| Crystal | Symmetry | System | Method | Remark | Surface energy per unit area [J/m2] | measured |
|---|---|---|---|---|---|---|
| orthorhombic iridium nickel silicide (IrNiSi2) | Pmc2_1, orthorhombic | (010) slab, 11.9 Å thin film | LDA | doubtful: it includes the strain energy of another functional's geometry | 3.24 | - |
| TiGeSi | C2/c | (001) surface, 4.3 Å film | PBE | doubtful: it includes the strain energy of another functional's geometry | 1.53 | - |
| cubic barium lanthanum antimonide (Ba2La6Sb7) | Fm-3m, cubic | (100) slab | r²SCAN | - | 0.41 | - |
| cubic intermetallic Th3Ir | Pm-3m, cubic | (211) slab, same orientation, cut at a different position | PBE | perhaps lowered by a distortion | 0.60 | - |
| orthorhombic niobium tin antimonide (NbSnSb) | Fmmm, orthorhombic | (111) slab | r2SCAN+rVV10 | - | 1.30 | - |
| tetragonal intermetallic Sr2Ir | I4/mcm, tetragonal | (100) slab | PBE | perhaps lowered by a distortion | 0.41 | - |
| AgCd | Pm-3m | (211) surface | r²SCAN | perhaps lowered by a distortion | 0.84 | - |
| tetragonal lanthanum ruthenium silicide (LaRuSi3) | I4mm, tetragonal | (112) slab | r²SCAN | - | 1.37 | - |
| Rb2YbI2Cl2 | I4/mmm | (001) surface | r2SCAN+rVV10 | - | 0.14 | - |
| ScMo6S8 | R-3 | (2-1-13) surface | r²SCAN | perhaps lowered by a distortion | 0.60 | - |
| orthorhombic strontium titanium oxide (Sr2TiO4) | Pnma, orthorhombic | (010) slab | r²SCAN | - | 0.82 | - |
| rock-salt HfC | Fm-3m | (001) surface, 11.5 Å film | r²SCAN | doubtful: it includes the strain energy of another functional's geometry | 1.87 | HfC (phase not stated): mean surface energy = 2.13 J/m² (1723 K, multiphase equilibrium) |
| orthorhombic intermetallic SrSn | Cmcm, orthorhombic | (010) slab | PBE | - | 0.35 | - |
| rhombohedral Pa3O6Cl | R-3m, rhombohedral | (0001) slab, same orientation, cut at a different position | PBE | - | 0.48 | - |
| hexagonal intermetallic Hf2Pt5Au | P-62m, hexagonal | (21-30) slab | r²SCAN | - | 1.90 | - |
| Pt2SSe3 | Cm | (010) surface, 7.4 Å film | PBEsol | - | 1.19 | - |
| PtPdAuIn | Pmm2 | (110) surface, 4.8 Å film | PET-MAD-S 1.6 (machine-learned potential) | - | 1.06 | - |
| cubic scandium technetium carbide (ScTc3C) | Pm-3m, cubic | (100) slab | PBEsol | - | 2.53 | - |
| tetragonal intermetallic CaAu2 | I4/mmm, tetragonal | (110) slab | r2SCAN+rVV10 | - | 0.81 | - |
| tetragonal intermetallic NaHf2Pd2 | I4/mmm, tetragonal | (001) slab, same orientation, cut at a different position | r²SCAN | - | 0.71 | - |
| rhombohedral ordered Ta0.5Nb0.5C | R-3m, rhombohedral | (11-20) slab, 4.7 Å thin film | PBEsol | doubtful: it includes the strain energy of another functional's geometry | 3.68 | - |
| rhombohedral ordered Cd0.5Zn0.5Te | R3m, rhombohedral | (11-20) slab, 6.8 Å thin film | PBE | - | 0.22 | - |
| cubic cerium indium nitride (Ce3InN) | Pm-3m, cubic | (100) slab | PBE | - | 0.99 | - |
| monoclinic indium aluminum gallium arsenide (In4AlGaAs6) | Cm, monoclinic | (010) slab, 12.6 Å thin film | r²SCAN | - | 0.60 | - |